First-principles data

r²SCAN+rVV10 gives monoclinic gallium selenide (#12) an elastic constant C46 of -10.8 GPa.
r2SCAN meta-GGA gives orthorhombic Zn2MgSr2 (#71) a volume of 28.9 Å³/atom.
r2SCAN meta-GGA gives Rb2Co3S4 (Ibam) a maximum spin moment within an atomic sphere of 2.18 Bohr magnetons and an energy by which the best altermagnetic configuration is favored over the best non-altermagnetic one of -59 meV per magnetic atom.
r2SCAN meta-GGA predicts that SrCaMgF6 (P-31c) has an electron band mass of 0.57 m_0.
r2SCAN meta-GGA predicts that CuAgZn (Imm2) has a Cu–Zn nearest-neighbor distance of 2.50 Å and a Cu–Ag nearest-neighbor distance of 2.70 Å.
r2SCAN meta-GGA predicts that orthorhombic Al4Ag4Sc3 (#71) has a reflectivity (450 nm) of 42 %, a reflectivity (550 nm) of 48 %, a reflectivity (633 nm) of 55 % and a reflectivity (650 nm) of 55 %.
N12-SX gives rhombohedral CuSc5Se6S2 (#160) (+0.5% isotropic strain within the (0001) plane) a calculated VBM–CBM gap of 1.88 eV.
PBEsol+DMFT at 600 K with U = 5 eV and a fixed double counting, paramagnetic predicts that hexagonal Cu9Mn3La2As7 (#174) (u: 5.0, double counting: fixed, bands: pbesol, kelvin: 600) has a paramagnetic DMFT band gap of 0.0 eV, a largest screened local moment along one axis from paramagnetic DMFT of 3.84 Bohr magnetons and a largest instantaneous local magnetic moment along one axis from DMFT of 3.94 Bohr magnetons.
r2SCAN meta-GGA predicts that orthorhombic Ir5RhFe6 (#65) has a DOS(EF) (with SOC) of 0.28 per eV per atom and a binding energy per atom relative to free atoms (SOC included) of 5.60 eV/atom.
r2SCAN meta-GGA gives orthorhombic InPd3Mg2La3 (#38) a ħω_p (intraband, unscreened) of 3.11 eV, a minimum Drude plasma frequency over polarization directions of 2.32 eV, a position of the lowest plasmon resonance of 10.64 eV, a LSPR quality factor −ε′/ε″ (λ = 633 nm) of 0.44, a solar absorptance αs (opaque) of 40 % and a fraction of daylight transmitted by a 10-nm-thick film of 34 %.
HSE06+SOC predicts that the ZnTe0.6875S0.3125–InP0.875As0.125 heterointerface, (110) orientation, at the in-plane lattice constant of InP (remark: this method failed a lab check: barrier for electrons) has a conduction-band offset (InP0.875As0.125 minus ZnTe0.6875S0.3125) of -0.574 eV.
rev-vdW-DF2 gives Cu2MoTe4 (I-42m) a bulk modulus K of 27 GPa.
r2SCAN meta-GGA predicts that Zr3Fe2Si4 (C2/m) has a normalized volume derivative of the magnetic moment, (V/M)(dM/dV) of 2.68 and a bulk modulus of 146 GPa.
r²SCAN+rVV10 predicts that monoclinic Sn2SiSe4 (#11) has an energy above the hull (EAH) of 43 meV/atom, an energy of cohesion of 3.67 eV/atom, a ρ_calc of 5.09 g/cc and a formation energy per atom including spin-orbit coupling of -0.439 eV/atom.
r²SCAN+rVV10 gives monoclinic C16H20S2Si2 (#14) a C–H nearest-neighbor distance of 1.08 Å, a shortest C–C bond length of 1.22 Å, a C–S nearest-neighbor distance of 1.72 Å and a Si–C nearest-neighbor distance of 1.83 Å.
DFT (PBEsol) predicts that PtHg2 (P4/mmm) has a lattice constant a of 4.725 Å and a cell parameter along the c axis of 2.927 Å. Measurements on it find a = 4.68, c = 2.91 Å.
DFT (PBEsol) predicts that rhombohedral AlZnScO4 (#160) (remark: doubtful) has a mh* (harmonic average over directions) of 1.763 m_0.
r2SCAN meta-GGA predicts that orthorhombic AuSc (#62) has a worst-axis ρ0λ of 24.7 ×10⁻¹⁶ Ω m².
HISS+SOC gives the (11-20) face of rhombohedral SnRaF6 (#148) (thickness t = 3.8 Å) a calculated VBM–CBM gap of 8.82 eV.
r²SCAN+SOC predicts that hexagonal In3Pd2PtY3 (#189) has a calculated VBM–CBM gap of 0.00 eV.
r2SCAN meta-GGA gives LaPd4Cu2 (I4/mmm) a ratio of absorption cross-section to particle volume for a small sphere suspended in water at wavelengths of 400 to 700 nm of 16 μm²/μm³ and a ratio of absorption cross-section to particle volume for a small sphere suspended in water at wavelengths of 700 to 1350 nm of 5.5 μm²/μm³.
rev-vdW-DF2 predicts that rhombohedral SnPTe3 (#148) has a heat of formation of 0.09 eV/atom.
r²SCAN+U predicts that the (001) face of monoclinic Ti14MgO25 (#15) (terminated by 5 O, with Ti5O5 beneath and, on the other side, MgTi4O5-terminated, with 5 O beneath) has a mean specific surface energy of 1.13 J/m^2, an energy of occupied surface states above the valence band maximum of 0.16 eV and an isotropic part of the mean tensile surface stress of 0.2 N/m.
r²SCAN with HSE06 band edges predicts that a vacant strontium site (VSr) in tetragonal strontium trisulfide (#113) (Δμ at the growth limit of lowest defect ΔHf) (remark: further charges may be stable) has a formation energy (EF = Eg/2) of 0.43 eV.